Calculated properties

| formula | space group | theory | result |
|---|---|---|---|
| Lu2NiO5 | C2/m | PET-MAD, harmonic, on a structure that the potential relaxed and DFT didn't | ratio of the lowest phonon gap's upper edge to its lower (1 if there is no gap) by a learned potential 1; zero-point energy by a learned potential 66.6 meV per atom; vibrational entropy at 298 K by a learned potential 150.4 J/(mol K) |
| LaAgGeTe3 | P21/m | r²SCAN+rVV10 | vibrational entropy (50 K) 52.2 J/(mol K); vibrational entropy (100 K) 127.8 J/(mol K); vibrational entropy (200 K) 222.6 J/(mol K); vibrational entropy (298 K) 280.2 J/(mol K); vibrational entropy (600 K) 384.0 J/(mol K); vibrational entropy (1000 K) 460.2 J/(mol K) |
| LaCoB3O7 | Cmme | r²SCAN+U | vibrational entropy (50 K) 7 J/(mol K); vibrational entropy (100 K) 30 J/(mol K); vibrational entropy (200 K) 89 J/(mol K); vibrational entropy (298 K) 148 J/(mol K); vibrational entropy (600 K) 298 J/(mol K); vibrational entropy (1000 K) 434 J/(mol K) |
| TiCuAu4 | Pmmm | r²SCAN | energy above hull 57 meV/atom; cohesive energy 3.92 eV/atom; states at Fermi level 0.51 per eV per atom; unenhanced Sommerfeld coefficient 7.14 mJ/(mol K²); density 15.21 g/cm³; formation energy with spin-orbit coupling -0.228 eV/atom |